DFT results

We ran PBEsol on monoclinic MgCd2Sc6In3 (space group #12) and found that its unit cell volume (24 atoms) is 516.4 Å³.
When rhombohedral Rh4SiP (space group #166) is calculated with HSE06, the unit cell volume (hexagonal axes, Z = 3) is 250.5 Å³ and the volume per atom is 13.92 Å³.
When Li2GeN2 (space group P-3m1) is calculated with HSE06, the unit cell volume is 42.15 Å³ and the number of atoms in the cell is 5.
When monoclinic TlIn5S8 (space group #8) is calculated with r2SCAN, the cell volume is 674.0 Å³ and the number of formula units Z is 2.
We ran OFR2 on tetragonal Cu4Si (space group #87) and found that its unit cell volume (10 atoms) is 114.9 Å³.
When Cu4ZrTe4 (space group I-42m) is calculated with r²SCAN+rVV10, the unit-cell volume is 439.2 Å³ and the number of atoms in the cell is 18.
We ran PBEsol on rhombohedral Sc3Ga2N5 (space group #166) and found that its cell volume (hexagonal axes) is 313.2 Å³, its number of formula units Z is 3 and its volume per atom is 10.44 Å³.
We ran PET-MAD-S 1.6 (machine-learned potential) on tetragonal Pt2CuAl (space group #99) and found that its unit cell volume is 57.50 Å³ and its number of formula units Z is 1.
When monoclinic RaPtI6 (space group #15) is calculated with r²SCAN+rVV10, the volume of the conventional unit cell (32 atoms) is 1189 Å³.
We ran AM05 on PdAl (space group P213) and found that its cell volume V is 113.9 Å³ and its number of formula units Z is 4.
When NaSH (space group R3m) is calculated with PET-OMAD-S+D3(BJ) (machine-learned potential), the unit cell volume (hexagonal axes) is 139.2 Å³ and the number of formula units Z is 3.
When cubic Fe4P (space group #215) is calculated with PET-OMat-S (machine-learned potential), the unit cell volume is 68.64 Å³ and the number of atoms in the cell is 5.
We ran BEEF-vdW on SnBiAs2 (space group R3m) and found that its unit-cell volume (hexagonal axes) is 351.0 Å³ and its number of atoms in the cell is 12.
We ran PET-OMat-S (machine-learned potential) on tetragonal GeSi2 (space group #141) and found that its unit cell volume (Z = 4) is 256.5 Å³.
We ran PBEsol on monoclinic Sc2AlN3 (space group #15) and found that its volume of the unit cell is 247.9 Å³ and its number of formula units Z is 4.
When Ta3Mo5 (space group Im-3m) is calculated with EAM (force field), the volume of the unit cell (16 atoms) is 262.3 Å³.